Simulation summary

DFT-r2SCAN predicts that Sr2Ni3PdGe4 (space group P-4m2) has a formation energy of -0.53 eV per atom. DFT-r2SCAN gives Cu8Al2Ge (space group C2/m) a formation energy of -0.11 eV per atom. DFT-r2SCAN predicts that SrNi2Sn (space group R-3m) has a formation energy of -0.32 eV per atom. DFT-r2SCAN gives L10 platinum manganese a formation energy of -0.76 eV per atom. r2SCAN+U gives Y2AgNiO5 (space group Pbcm) a formation energy of -2.37 eV per atom. DFT-r2SCAN gives Sr2AgGa2 (space group C2/m) a formation energy of -0.42 eV per atom. DFT-r2SCAN gives Pd3S4 (space group Fd-3m) a formation energy of -0.33 eV per atom. optPBE-vdW gives ScLaYAg (space group P4mm) a formation energy of -0.12 eV per atom. DFT-r2SCAN predicts that SrCu2O4 (space group I41/a) has a formation energy of -1.47 eV per atom. r2SCAN+rVV10 gives SnZn4Se5 (space group I-4m2) a formation energy of -0.64 eV per atom. DFT-r2SCAN gives Cs2CdZn3F12 (space group R-3m) a formation energy of -2.44 eV per atom. DFT-r2SCAN predicts that CaLa4Y15 (space group P4/mmm) has a formation energy of 0.06 eV per atom. r2SCAN+rVV10 predicts that tin(IV) sulfide (space group I-42d) (without spin polarization) has a formation energy of -0.41 eV per atom. As measured, SnS2 (P-3m1) has a formation enthalpy of -153.6 kJ/mol (298 K). optB86b-vdW predicts that MgHgSe2 (space group Cm) (remark: doubtful: it includes the strain energy of another functional's geometry) has a formation energy of -0.69 eV per atom. r2SCAN+D3(BJ)-ATM gives Ga3AlPSb3 (space group R3m) a formation energy of -0.24 eV per atom. r2SCAN+U gives NiGe2F6 (space group Pa-3) a formation energy of -2.24 eV per atom. DFT-HSE06 predicts that CaCdVO4 (space group Cm) has a formation energy of -2.17 eV per atom. r2SCAN+U+rVV10 gives K3Ag2NiCl9 (space group P-3m1) a formation energy of -1.31 eV per atom. r2SCAN+rVV10 gives NbTe4Br (space group C2/c) a formation energy of -0.45 eV per atom. DFT (LDA) gives Sr3Hf2Se7 (space group I4/mmm) (remark: doubtful: it includes the strain energy of another functional's geometry) a formation energy of -1.64 eV per atom. r2SCAN+rVV10 gives Ge4As2Te7 (space group R-3m) a formation energy of -0.01 eV per atom. DFT-r2SCAN predicts that LaCo2GaN (space group Cmcm) has a formation energy of -0.57 eV per atom. DFT-HSE06 predicts that lanthanum orthoniobate (space group Cmc21) has a formation energy of -3.24 eV per atom. DFT-r2SCAN gives CaYCuTeS2 (space group Cmcm) a formation energy of -1.69 eV per atom. DFT-r2SCAN gives Ba3Zn2In3 (space group Cmcm) a formation energy of -0.45 eV per atom. SevenNet-0+D3(BJ) (machine-learned potential) gives Rb4HfS4 (space group I-42m) a formation energy of -1.35 eV per atom. DFT-r2SCAN gives Hf3Au4Ge2 (space group P-62m) a formation energy of -0.49 eV per atom. DFT-HSE06 predicts that Al5As2Sb3 (space group R-3m) has a formation energy of -0.09 eV per atom. DFT-r2SCAN predicts that Ba2Zn3Se5 (space group Cm) has a formation energy of -1.39 eV per atom. r2SCAN+rVV10 predicts that CaPS3 (space group R-3) (remark: doubtful: it includes the strain energy of another functional's geometry) has a formation energy of -1.25 eV per atom. DFT-r2SCAN predicts that SrLaNi2As2 (space group P-3m1) has a formation energy of -1.04 eV per atom. DFT-r2SCAN gives YMgRhAu (space group F-43m) a formation energy of -0.69 eV per atom.